At the DFT-r2SCAN level, Zr3SiO8 in I-42m shows a formation energy of -3.54 eV/atom.
At the DFT-r2SCAN level, zeta′-Au5Sn shows a free-carrier plasma energy without interband screening of 6.63 eV, an unscreened plasma energy (minimum over polarisation directions) of 6.03 eV, a quasi-static Q_LSPR (−ε_1/ε_2) at 633 nm of 1.3, a solar-weighted absorptance of an optically thick sample of 26 %, a light transmittance τ_v of a 10 nm layer of 29 % and a width of the photon-energy range with hyperbolic dispersion of 0.00 eV.
According to r2SCAN+U, MnFe2Ti3(PO4)6 in P1 has an elastic stiffness constant C45 of -2.7 GPa, an elastic stiffness constant C46 of -6.0 GPa and an elastic stiffness constant C56 of 0.1 GPa.
According to r2SCAN+rVV10, a film of Sn(100) on Hf-terminated orthorhombic perovskite-structured SrHfO3(101) (remark: this method failed a lab check: a work of adhesion's change between two substrates) has a work of interfacial separation per unit area of 0.66 J/m², an interfacial work of adhesion (bounded above by 2γ of the metal) of 0.66 J/m² and a contact angle of 84 deg.
At the r2SCAN+U level, potassium iron plutonium oxide (K2FePu3O12) in C2/m shows a convex hull distance ΔE_hull of 83 meV per atom and a density of 6.23 g/cm³.
According to r2SCAN+rVV10, LiAgPuBr6 in P-31c has a magnetic moment of 0.44 Bohr magnetons per atom.
At the DFT-r2SCAN level, a neutral Si monovacancy (V(Si)) in Zn2GeSi2O8 in P-1 (26-atom simulation cell) shows a mean radial displacement of the defect's first coordination shell (positive outward) of 0.233 Å and a maximum displacement of a host atom from its unrelaxed position of 0.324 Å.
At the r2SCAN shifted to the HSE06 gap level, barium titanium niobium oxide (Ba7Ti2Nb4O21) in R-3m shows a RI at 589 nm (polarization ⊥ c) of 2.25 and a refractive index n in the crystallographic c direction at λ = 589 nm of 2.14.
At the r2SCAN+rVV10 level, C3H4N2OS in P21/c shows a formation energy of -0.29 eV/atom.
At the HSE06 + SOC level, conduction electrons in Zn2Sn2As3P in C2 shows a (S²σ/τ)_max at T = 300 K of 8.8 ×10¹⁰ W/(m K² s), a (S²σ/τ)_max at T = 600 K of 30 ×10¹⁰ W/(m K² s) and a (S²σ/τ)_max at T = 900 K of 61 ×10¹⁰ W/(m K² s).
According to r2SCAN+rVV10 with HSE06 band edges, F-43m LuNiSb(110) on I-42d CuInS2(110) has a ΔE_v (LuNiSb relative to CuInS2) of 0.813 eV and a ΔE_c (LuNiSb relative to CuInS2) of -0.0311 eV.
At the SevenNet-l3i5 (machine-learned potential) level, BaIrSiO6 in P312 (under uniaxial strain of -1% in the [11-20] direction) shows a lowest q = 0 optical phonon frequency ν_opt (minus sign if imaginary) of 83.76 cm-1.
According to r2SCAN+rVV10 with HSE06 band edges, a Cu2HgSiTe4(001) (I-42m)/Xe(100) (Fm-3m) heterostructure has a ΔE_v (Cu2HgSiTe4 relative to Xe) of 3.41 eV and a ΔE_c (Cu2HgSiTe4 relative to Xe) of -2.87 eV.
At the DFT-HSE06 level, a Ni-on-Pt substitution (Ni(Pt)) in PtOF2 in Pca21 (remark: further charges may be stable) shows a (-/2-) double acceptor level above the valence band of 2.14 eV and a (-/2-) double acceptor level below the conduction band of 0.27 eV.
According to PET-OMAD-S (machine-learned potential), LiSnNO in Pmmn (keeping the LiTiNO lattice) has a bulk modulus K of 219 GPa.
According to DFT-HSE06, gadolinium copper iodide (GdCuI) in C2/m has a calculated E_g of 0.00 eV.
At the r2SCAN, against HSE06's band edges level, an interstitial Li atom (Li(i)) in LuAlO3 perovskite shows a depth of the donor charge transition level from the CBM of 1.12 eV and an energy separation between the deepest defect level and the nearest band edge of 1.12 eV.
According to r2SCAN+U, calcium plutonium vanadium oxide (CaPuV2O8) in I-4m2 has a mean atoms-in-molecules (AIM) basin volume for Ca of 11.2 Å³, a mean atoms-in-molecules (AIM) basin volume for Pu of 15.4 Å³, a mean atoms-in-molecules (AIM) basin volume for V of 7.5 Å³ and a mean atoms-in-molecules (AIM) basin volume for O of 15.2 Å³.
At the DFT-r2SCAN level, L10 PdZn in P4/mmm shows a free-carrier plasma energy without interband screening of 7.43 eV, an unscreened plasma energy (minimum over polarisation directions) of 6.38 eV, a quasi-static Q_LSPR (−ε_1/ε_2) at 633 nm of 0.63, a solar-weighted absorptance of an optically thick sample of 32 %, a light transmittance τ_v of a 10 nm layer of 39 % and a width of the photon-energy range with hyperbolic dispersion of 0.00 eV.
At the DFT-r2SCAN level, Zr6AuZn5 intermetallic in Immm shows a reflectivity for light of wavelength 450 nm of 50 %, a reflectivity for light of wavelength 550 nm of 54 %, a reflectivity for light of wavelength 633 nm of 54 % and a reflectivity for light of wavelength 650 nm of 53 %.
At the DFT-r2SCAN level, a self-trapped hole in bridgmanite (MgSiO3) in Pnma shows a stabilisation energy of the self-trapped state of 0.83 eV, an E_t − E_v of 2.32 eV, a structural distortion energy ΔE_dist of 1.49 eV and a hopping energy barrier E_hop of 0.13 eV.
According to DFT-r2SCAN, Y5Pd6 intermetallic in Cmmm has a width of the photon-energy range with hyperbolic dispersion of 0.00 eV and a ⟨ε_2^inter⟩ (800–2500 nm) of 29.
At the r2SCAN with HSE06 band edges level, Hf3Nb on amorphous ZrO2 (remark: a learned potential made the glass; doubtful) shows a Schottky barrier Φ_p of 4.216 eV.
At the DFT-r2SCAN level, CaPdAsO6 in P312 shows a real part of the dielectric function at 633 nm of 4.8 and an imaginary part of the dielectric constant at a wavelength of 633 nm of 0.53.
At the r2SCAN with HSE06 band edges level, an Al-on-Hf substitution (Al(Hf)) in lithium hafnium fluoride (Li2HfF6) in P-31m (remark: further charges may be stable) shows a zero-phonon line energy E_ZPL for capture of an electron by the defect with charge 0 of 6.27 eV, a Franck–Condon shift for electron capture at charge 0 of 3.04 eV, an average vibrational quantum for electron capture by a centre of charge 0 of 59 meV, a lower bound on the Huang–Rhys factor S for electron capture in charge state 0 of 51.2, a classical CC-diagram barrier to nonradiative electron trapping by a defect of charge 0 of 0.86 eV and a peak photon energy emitted if electron capture by the 0 charge state is radiative of 3.23 eV.
At the DFT-r2SCAN level, the (110) face of magnesium beryllium tin phosphide (MgBeSn2P4) in I-4 (top layer BeSnP2, then P and, on the other side, top layer P, then MgSn) shows a mean surface excess energy per unit area of 0.86 J/m², an offset of the empty surface band minimum below the bulk CBM of 0.47 eV and a mean direction-averaged surface stress (tensile positive) of 0.6 N/m.
According to r2SCAN + SOC, conduction electrons in rubidium sodium oxide (RbNaO) in P4/nmm has a Seebeck coefficient α for a doping density of 1e+18/cm³ at 600 K of -447 uV/K, a Seebeck coefficient α for a doping density of 1e+19/cm³ at 600 K of -253 uV/K and a Seebeck coefficient α for a doping density of 1e+20/cm³ at 600 K of -93 uV/K.
According to AMSET without the carriers' screening of phonons (r2SCAN's bands fitted to HSE06's, with spin-orbit coupling), magnesium mercury zinc selenide (Mg2HgZn2Se5) in I-4m2 has a Fröhlich scattering fraction for holes in the impurity-free crystal at 600 K of 95 %, a p-type power factor anisotropy at 600 K (AMSET, best-axis peak over worst-axis value at the same doping) of 22.4, a (S²σ)_max for hole doping along the highest-PF axis (AMSET, T = 600 K) of 7.8 μW/(cm K²), an AMSET electrical conductivity at 600 K for a hole concentration of 10¹⁹ cm⁻³ of 6 S/cm and a hole mobility at p = 10¹⁹ cm⁻³ and 600 K (AMSET) of 3 cm2/V·s.
At the r2SCAN+U+rVV10 shifted to the HSE06 gap level, CrH2P3O10·2H2O in P2/c shows an optical absorption edge at 1 μm⁻¹ (direct transitions only) of 5.56 eV, a calculated absorption onset energy minus bandgap of 0.16 eV, an optical absorption edge at 10 μm⁻¹ (direct transitions only) of 7.09 eV, a direct contribution to the absorption coefficient at 589 nm of 0.00 per μm and a η_max of an ideal 0.5 μm thick solar cell (direct transitions only) of 0.0 %.
According to DFT-HSE06, ordered Hf0.5Zr0.5O2 in P21 has a calculated E_g of 5.71 eV.
At the r2SCAN+rVV10 level, Ca2RhBi2 intermetallic in C2/m shows a reflectivity for light of wavelength 450 nm of 39 %, a reflectivity for light of wavelength 550 nm of 40 %, a reflectivity for light of wavelength 633 nm of 39 % and a reflectivity for light of wavelength 650 nm of 39 %.
At the DFT-HSE06 level, CaLa intermetallic in P-3m1 shows a volume of 41.8 A^3/atom.